Simulation summary

compound, symmetry, case, method, result, experiment
BiSnAu₂, No. 6, -, r²SCAN, volume 23 Å^3/atom, -
orthorhombic sodium tetrafluoroborate, -, at a pressure of 1.5 GPa, r2SCAN+D4, theoretical energy gap 9.4 eV, -
AcO₂H, No. 4, -, r2SCAN + spin-orbit coupling, spin splitting of the valence band 25 meV; energy separation of the spin-split conduction bands 0.00 meV, -
Cu3Au-type Au₃Pd, -, -, RPBE, volume 18 Å^3/atom, -
LaY2HfN4, P2/m, -, r²SCAN, intensity reflection coefficient at 450 nm 21 %; intensity reflection coefficient at 550 nm 17 %; intensity reflection coefficient at 633 nm 9 %; intensity reflection coefficient at 650 nm 7 %, -
ReAg₂KBr₈, No. 2, -, r2SCAN+rVV10, number of electrons in occupied 3p states per K atom 6.0; occupied K 3p band center relative to the valence band maximum -12.94 eV; number of electrons in occupied 4d states per Ag atom 9.8; occupied Ag 4d band center relative to the valence band maximum -2.78 eV; number of electrons in occupied 5d states per Re atom 5.2; occupied Re 5d band center relative to the valence band maximum -2.97 eV, -
Zn₁₀Au₄Ag, No. 166, -, r²SCAN, imaginary part of the dielectric constant due to interband transitions at 3 eV 9.1; imaginary part of the dielectric constant due to interband transitions at 5 eV 2.8, -
Al₂RhTi, No. 187, -, r²SCAN, B_0 140 GPa, -
CuLuFrS₃, No. 63, -, r2SCAN+rVV10, magnitude of m_s(Cu) with SOC 0.33 Bohr magnetons; magnitude of m_s(S) with SOC 0.11 Bohr magnetons, -
palladium thiophosphate, No. 164, -, GGA-PBE, formation energy -0.3 eV atom⁻¹, -
Ge₂SiAs₃, No. 12, -, r2SCAN+rVV10, volume 23 Å^3/atom, -
IrMgO₄, No. 14, -, mBJ, band gap calculated with the modified Becke–Johnson potential 0.70 eV, -
Zn₄Ag₃F₁₂, No. 204, -, r²SCAN, Curie point temperature 4.5 K; magnetic transition temperature from mean-field theory (MFT) 5.0 K; Weiss temperature θ_W 5.0 K; spin-wave bandwidth 10 meV, -
VLi₂NaBr₆, No. 146, -, HSE, maximum absolute local magnetic moment on V (atomic-sphere integration) 1.85 Bohr magnetons, -
Ni₁₂Sc₂Si₇, No. 147, -, r²SCAN, density of states at the Fermi energy 0.29 per eV per atom, -
monoclinic Ag₂SiS₃(001)/rock-salt CdO(100) heterointerface, -, -, r2SCAN+rVV10 with HSE06 band edges, valence band offset of the film with respect to the substrate -0.118 eV; conduction band offset of the film with respect to the substrate 1.51 eV, -
BeZnSe₂, No. 8, -, r²SCAN, frequency of the strongest IR mode 416 1/cm; integrated intensity of the strongest infrared absorption band 397 km/mol; sum of IR intensities 1383 km/mol; frequency of the highest polar LO mode 542 1/cm, -
Co₂TaAs₂, No. 164, constrained to the TaCo₂P₂ lattice, r²SCAN, lowest zone-centre optic mode frequency (negative when imaginary) 165.7 1/cm, -
RhRuMgSb, No. 216, -, r²SCAN, perceptual lightness L* 77; redness (a*) -4; CIE b* 10; chroma C* 11, -
Tl2CoF6, C2/m, -, r2SCAN+U, resistivity–mean free path product along the worst axis 195 ×10⁻¹⁶ Ω m², -
CuPt₃Pd₄, No. 12, -, r²SCAN, shortest Pd–Cu distance 2.70 Å; shortest Pd–Pt distance 2.70 Å, -
stannite Cu2CdSnSe4, I-42m, -, r²SCAN, shear modulus of elasticity 21.9 GPa; Young's modulus 58.7 GPa; Poisson's ratio ν 0.34; density 5.70 g/cm3; B 60.3 GPa; A^U 0.97, "density = 5.77 g/cm³ (stannite, 298 K)"
hexagonal Zr₅Ge₃(101̄0)/tetragonal CoPt(001), -, -, r2SCAN+rVV10, ideal work of separation 4.78 J m-2; smallest cross-interface atomic separation 2.76 Å; V_CPD -1.39 eV, -
Tl₇Sb₂, No. 229, -, r2SCAN+rVV10, density of states at the Fermi energy 0.39 per eV per atom, -
CeLiRbBr₆, No. 163, -, r2SCAN+rVV10 shifted to the HSE06 gap, "theoretical onset–gap separation (E_onset − E_gap) 0.14 eV; photon energy hν at the 10 per micron onset of direct absorption 2.87 eV; coefficient of direct absorption for 589 nm light 0.00 per μm; ideal solar cell efficiency η (thickness L = 0.5 μm, direct absorption) 6.9 %", -
BaRbAs₃, No. 12, -, r2SCAN+rVV10, volume 33 Å^3/atom, -
VMnSbO₆, No. 60, -, r2SCAN+U, shear modulus of elasticity 72.1 GPa; Young's modulus 187 GPa; Poisson's ratio ν 0.29; density 5.41 g/cm3; B 148 GPa; A^U 0.29, -
TiInCoSe₃, No. 11, -, r²SCAN, magnitude of the In quadrupole coupling constant 115 MHz; highest ν_NQR(In) 18.1 MHz; zz component of the Ti electric-field-gradient tensor in its principal axis system -1.91 ×10²¹ V/m²; η_Q(Ti) 0.08; magnitude of the Ti quadrupole coupling constant 11.4 MHz; highest ν_NQR(Ti) 2.44 MHz, -
ordered Sn₀.₅Ge₁.₅C₅, No. 160, -, HSE, theoretical energy gap 0.0 eV, -
cubic rubidium nickel fluoride, No. 221, -, GGA-PBEsol, largest atomic spin magnetic moment 1.555 Bohr magnetons, -
HfSnS3, Pnma, Al on Hf's site, r2SCAN+rVV10 with HSE06 band edges, (0/1−) defect level above the top of the valence band 0.02 eV; (0/1−) defect level below the bottom of the conduction band 1.65 eV, -
Ga₂Pd₃La₂(010) surface, No. 63, -, r²SCAN, WF 3.6 eV, -